First-principles data

cubic SrO (100)/cubic SrSe (100) stack
functional: r2SCAN+rVV10 with HSE06 band edges
ΔE_v (film relative to the substrate): -0.270 eV
ΔE_c (film relative to the substrate): 1.57 eV

tetragonal Ag1 In3 Mn3 Pd1 Rh4 [P4/nmm]
functional: r2SCAN
maximum local magnetic moment: 4.09 μB
J_s: 0.84 T
magnitude of the spin polarisation P at the Fermi energy: 3 %

trigonal Br6 Rb1 Sr1 V1 [P-31c]
functional: r2SCAN+U+rVV10
mean net atomic charge of Rb from Bader analysis: 0.86 e
mean net atomic charge of Sr from Bader analysis: 1.60 e
mean net atomic charge of V from Bader analysis: 1.67 e
mean net atomic charge of Br from Bader analysis: -0.69 e

monoclinic Ag3 Mg2 Pd4 [C2/m]
functional: r2SCAN
G: 40.1 GPa
Young's modulus: 108 GPa
Poisson ratio: 0.35
crystallographic density D_x: 9.19 g cm⁻³
bulk modulus of elasticity: 121 GPa
elastic anisotropy index Aᵁ: 1.3

monoclinic As4 Hf1 Ni1 Pd3 Ti2 [Pm]
functional: r2SCAN
V_zz at the Hf nucleus: -12.7 ×10²¹ V/m²
EFG asymmetry parameter η at the Hf site: 0.07
magnitude of C_Q(Hf): 1034 MHz
highest ν_NQR(Hf): 221 MHz
V_zz at the Ni nucleus: -2.42 ×10²¹ V/m²
EFG asymmetry parameter η at the Ni site: 0.68

tetragonal Mo1 Nb1 Ta1 [I4/mmm]
functional: WC
average DOS within approximately ±0.4 eV of the Fermi level: 0.951 states/eV per atom

a-Ti0.6Zr0.4O2
functional: r2SCAN+rVV10
remark: a learned potential made the glass
mass density ρ_m: 4.64 g cm⁻³

rock salt CaS, O_{S} defect, growth conditions giving the lowest defect formation energy
functional: r2SCAN with HSE06 band edges
formation energy with the Fermi level at midgap: 1.14 eV

CsBiCrCl6 [C2]
functional: r2SCAN+U+rVV10
m*_DOS (electrons): 3.8 m₀
N_c at 300 K: 1.9e+20 cm^-3
energy separation to the next conduction band of the same spin: 0.91 eV
energy of the opposite-spin conduction band minimum above the CBM: 0.94 eV
hole effective mass m_p*: 27 m₀
valence band DOS mass: 9.9 m₀

monoclinic Bi1 Se2 [C2/m]
functional: r2SCAN and r2SCAN+rVV10
total (electronic + ionic) dielectric constant: 42

trigonal Ag2 Br9 Cs3 Pd1 [P-3m1]
functional: r2SCAN+rVV10
Pd–Br nearest-neighbor distance: 2.56 Å
Ag–Br nearest-neighbor distance: 2.69 Å
Cs–Br nearest-neighbor distance: 3.72 Å

tetragonal As2 Ni2 Zr1 [I4/mmm]
functional: r2SCAN
R at 589 nm: 52.92 %
optical constant n at 589 nm: 2.840
extinction coefficient k at 589 nm: 3.064
optical constant n at 193 nm: 1.788
extinction coefficient k at 193 nm: 2.088

orthorhombic Ca1 Mg4 Zn1 [Pmma]
functional: r2SCAN
G: 19.6 GPa
Young's modulus: 50.1 GPa
Poisson ratio: 0.28
crystallographic density D_x: 2.34 g cm⁻³
bulk modulus of elasticity: 37.1 GPa
elastic anisotropy index Aᵁ: 3.9

orthorhombic Ag1 Cs2 F4 [Cmce]
functional: MS2
calculated minimum direct band gap: 1.61 eV

PbUV2O9 [P21/c]
functional: r2SCAN
uranium 5f occupation number per atom: 2.6
uranium 5f band centre (filled states only, valence band top at zero): -1.82 eV
vanadium 3d occupation number per atom: 2.9
vanadium 3d band centre (filled states only, valence band top at zero): -3.21 eV
oxygen 2p occupation number per atom: 4.7
oxygen 2p band centre (filled states only, valence band top at zero): -2.28 eV

trigonal ordered Rb1.5Na0.5BeF4 [P-3m1], hole transport
functional: r2SCAN with spin–orbit coupling
remark: The holes are so heavy that they may hop rather than move in bands, which the calculation assumes
peak relaxation-time-normalized power factor at 300 K: 7.1 ×10¹⁰ W/(m K² s)
peak relaxation-time-normalized power factor at 600 K: 6.8 ×10¹⁰ W/(m K² s)
peak relaxation-time-normalized power factor at 900 K: 6.4 ×10¹⁰ W/(m K² s)

tetragonal Co1 Ge1 Rh2 [I4/mmm]
functional: HSE06
remark: doubtful: it includes the strain energy of another functional's geometry
formation energy per atom: -0.6 eV/atom

trigonal Al1 La2 Ni4 Si1 [P-3m1]
functional: r2SCAN
resistivity × MFP, worst axis: 23.5 ×10⁻¹⁶ Ω m²

orthorhombic Mn3 Ni1 Pd4 [Fmmm]
functional: r2SCAN
Mn–Pd nearest-neighbor distance: 2.66 Å
Ni–Pd nearest-neighbor distance: 2.68 Å

tetragonal Ga9 In2 Zn1 [P4/mmm]
functional: r2SCAN
reflectance (λ = 450 nm): 87 %
reflectance (λ = 550 nm): 86 %
reflectance (λ = 633 nm): 86 %
reflectance (λ = 650 nm): 86 %

monoclinic Bi1 Cl6 In1 [C2]
functional: HSE06
calculated energy band gap of an isolated layer: 4.89 eV

tetragonal Rh4 Sn3 Sr2 Zn1 [P-4m2]
functional: r2SCAN
electronic density of states at the Fermi level N(E_F): 0.44 per eV per atom

Hf5Si3/Si (111) interface, with Te segregation
functional: r2SCAN
interface energy per unit area: 1.09 J/m2

rhombohedral Cu1 Ir2 Sn4 [R-3m]
functional: r2SCAN
V_zz at the Cu nucleus: -7.75 ×10²¹ V/m²
EFG asymmetry parameter η at the Cu site: 0.00
magnitude of C_Q(Cu): 41.2 MHz
highest ν_NQR(Cu): 20.6 MHz

a-Si0.73La0.14Al0.13O1.865
functional: r2SCAN
remark: a learned potential made the glass
formation energy per atom: -3.059 eV/atom

ScAuF4 [P4/mmm]
functional: DD-PBE0
calculated bandgap: 4.0 eV

hexagonal Ag1 La5 Sn3 [P63/mcm]
functional: r2SCAN
electronic density of states N(E_F) with SO coupling: 0.52 per eV per atom

hexagonal As5 La3 Mo1 [P63/m]
functional: r2SCAN+rVV10
crystallographic density D_x: 7.07 g cm⁻³
energy above the lowest-energy combination of other phases: 84 meV per atom
crystal binding energy relative to isolated atoms: 5.01 eV/atom
N(E_F): 0.56 per eV per atom

triclinic Mn2 Ni4 Zr3 [P-1]
functional: r2SCAN
Zr-4d N(E_F) per eV per Zr atom: 1.06
Mn-3d N(E_F) per eV per Mn atom: 0.42
Ni-3d N(E_F) per eV per Ni atom: 0.52

triclinic Cs2 P1 S5 [P-1]
functional: r2SCAN+rVV10 shifted to the HSE06 gap
long-wavelength refractive index: 2.03
electronic part of the relative permittivity (ε_el): 4.11
optical constant n at 589 nm: 2.11
Δn(λ → ∞): 0.211
Δn at 589 nm: 0.251
Abbe number V_d: 17

Ag2Sn [P-1]
functional: PBEsol
average DOS within approximately ±0.4 eV of the Fermi level: 0.325 states/eV per atom

C11H11NO4 [P21]
functional: r2SCAN+rVV10
m*_DOS (electrons): 3.9 m₀
N_c at 300 K: 1.9e+20 cm^-3
energy offset of the second conduction band from the first: 0.18 eV
hole effective mass m_p*: 10 m₀
valence band DOS mass: 6.2 m₀
valence-band effective DOS at 300 K: 3.9e+20 cm^-3